Calculated properties

CdGe2N4Zn in Pc was studied in r²SCAN, where its unit cell volume equals 196.6 Å³, its number of formula units Z equals 2 and its volume per atom equals 12.28 Å³. Nb6AlSb in Pm-3 was studied in PBEsol, where its volume of the unit cell (8 atoms) equals 139.9 Å³. Within MACE-MPA-0 (a learned potential that was trained on PBE), at its own relaxed structure and not DFT's, C15 HfV2 in Fd-3m is found to have a unit cell volume (24 atoms) of 387.6 Å³. Within revTPSS, rock-salt ScS in Fm-3m is found to have a unit cell volume (Z = 4) of 140.6 Å³ and a volume per atom of 17.58 Å³. Within r²SCAN+rVV10, Cl5GeSrTl in C2/c is found to have a volume of the unit cell (Z = 4) of 1001 Å³. Within PBEsol, FrNbSSe3Tl2 in Cm is found to have a cell volume V of 520.2 Å³, a number of atoms in the cell of 16 and a volume per atom of 32.51 Å³. Al2Mg2S6Zn in C2/m was studied in r²SCAN, where its unit cell volume equals 390.5 Å³ and its number of atoms in the cell equals 22. Within MACE-MPA-0 (machine-learned potential), Al5C6Zr in C2/m is found to have a unit cell volume of 254.5 Å³ and a number of atoms in the cell of 24. CaFeSi4O10 in P4/ncc was studied in r²SCAN+U, where its unit cell volume (Z = 4) equals 828.8 Å³. CaCu2GeTi in I-4m2 was studied in optB88-vdW, where its volume of the unit cell equals 180.7 Å³ and its number of formula units Z equals 2. Co4NiPt in P6/mmm was studied in PBEsol, where its volume of the unit cell (Z = 1) equals 68.18 Å³. FeKMo2O8 in P-3m1 was studied in HSE06, where its volume of the conventional unit cell equals 203.5 Å³, its number of atoms in the cell equals 12 and its volume per atom equals 16.96 Å³.